Computed values

At the r2SCAN meta-GGA level, monoclinic PbSn$_2$HgTe$_4$ (space group P2/m, #10) shows an electronic DOS in a window of about ±0.4 eV centered on the Fermi energy of 0.339 states/eV per atom.
According to r2SCAN+U, triclinic ZnIn$_2$CrO$_6$ (space group P1, #1) has an average chromium spin moment with its induced spin polarisation included of 2 μ_B.
According to r2SCAN meta-GGA, triclinic Pd$_{13}$B$_2$ (1 3 1) (space group P$\bar{1}$, #2) (Pd$_{13}$B$_2$ termination above Pd$_{13}$B$_2$) has a vacuum work function of 5.04 eV.
According to perturbation theory (r2SCAN), rocksalt lead(II) telluride has a high-frequency dielectric constant ε$_∞$ used in the AMSET calculation of 23.5.
According to r2SCAN meta-GGA, G-phase Zr$_6$Co$_7$Al$_{16}$ has a density of 5.34 g/cm³, a ΔE vs. competing phases of 4 meV/atom, an E$_{coh}$ of 4.87 eV per atom and a DOS at the Fermi level of 0.46 per eV per atom.
According to PET-OMAD-S (machine-learned potential), trigonal LiLaAg$_2$P$_2$ (space group P$\bar{3}$m1, #164) has a wavenumber of the lowest-lying optical phonon at the Brillouin zone centre (negative if imaginary) of 72.28 cm-1.
According to r2SCAN+SOC, orthorhombic Ta$_4$Mo$_3$Ir (space group Pmmm, #47) (biaxially strained by +0.8% in the (001) plane) has an electronic DOS in a window of about ±0.2 eV centered on the Fermi energy of 0.538 states/eV per atom, a total energy per atom referenced to zero strain of 2.427 meV/atom and a mean in-plane stress σ$_∥$ (positive = tensile) of 2.982 GPa.
At the PBE0 level, In2SSe2 (space group Cc) shows a calculated minimum direct band gap of 2.600 eV.
At the MACE-MPA-0 (machine-learned potential) level, orthorhombic PtPd$_2$Al (space group Fmmm, #69) shows a wavenumber of the lowest-lying optical phonon at the Brillouin zone centre (negative if imaginary) of 58.45 cm-1.
According to r2SCAN meta-GGA, Rb3NaHg2H8 (space group P-3m1) has an electron effective mass m* of 0.46 mₑ.
According to r2SCAN+U, Cr3(PO4)2 (space group P-1) has a critical temperature for antiferromagnetic order of 46 K, a molecular-field ordering temperature of 170 K, a Curie-Weiss temperature θ$_{CW}$ of -165 K, a magnon energy bandwidth of 25 meV, a largest spin-wave velocity of 6.4 km/s and a minimum magnon velocity v$_{min}$ of 1.5 km/s.
According to r2SCAN meta-GGA, triclinic Cu$_2$V$_6$O$_{15}$ (0 1 1) (space group P$\bar{1}$, #2) (2 O termination above 2 Cu) has a displacement of surface oxygen atoms away from the middle of the slab of 0.25 Å.
According to r2SCAN meta-GGA, monoclinic Sr$_3$AlN$_3$ (space group P2$_1$/c, #14) has a bulk elastic modulus of 86 GPa.
According to r2SCAN+U, Sr2CoNbO6 (space group Fm-3m) (at 300 K) has a phononic part of the thermal conductivity of 8.7 W m⁻¹ K⁻¹, an isotopically pure lattice thermal conductivity of 8.8 W m⁻¹ K⁻¹, a lattice thermal conductivity of a polycrystal with 100 nm grains of 7.1 W m⁻¹ K⁻¹, a phonon thermal diffusivity of 3.2 mm²/s, a ρc_v of 2.74 MJ/(m³ K) and a heat-capacity-weighted anharmonic phonon linewidth as a percentage of frequency of 1.8.
According to DFT (PBEsol), HgBiOS (space group C2) has a hole effective mass m$_h$* harmonically averaged over directions of 1.067 mₑ, a Hill-averaged shear modulus G$_H$ of 19.96 GPa, a VRH Young's modulus of 50.98 GPa, a Poisson's ratio (Voigt–Reuss–Hill average) of 0.277 and a v$_L$ (polycrystal) of 2.662 km/s.
According to r2SCAN meta-GGA, tetragonal Ca$_2$MgZn$_7$ (space group P$\bar{4}$m2, #115) (remark: metallic, and in good metals electrons carry most of the heat) has a B/G of 2.93, a longitudinal speed of sound of 4.11 km/s, a shear-wave speed c$_s$ of 1.99 km/s, a v$_m$ of 2.23 km/s, a Debye temperature of 248 K and a lower limit of lattice thermal conductivity of 0.62 W m⁻¹ K⁻¹.